DFT results

r2SCAN + spin-orbit coupling predicts that CaBe$_{2}$As$_{2}$ (space group P-3m1, no. 164) (remark: The undoped crystal's own electrons and holes change the coefficient by 10 μV/K or more up to 10¹⁸ per cm³ at 900 K, and the second set's often at heavier doping and lower temperature too. Those values hang on the gap, and on giving electrons and holes the same relaxation time. r2SCAN usually makes a gap too narrow. HSE06 gives these bands a gap of 1.14 eV) has a Seebeck coefficient at zero doping and 600 K with 1/τ(E) ∝ DOS(E) of 653 μV K⁻¹ and a Seebeck coefficient at zero doping and 900 K with 1/τ(E) ∝ DOS(E) of 417 μV K⁻¹.
HSE06 + spin-orbit coupling predicts that Cu2HgGeSeS3 (space group Cm) has a Seebeck coefficient at zero doping and 600 K with 1/τ(E) ∝ DOS(E) of -784 μV K⁻¹ and a Seebeck coefficient at zero doping and 900 K with 1/τ(E) ∝ DOS(E) of -514 μV K⁻¹.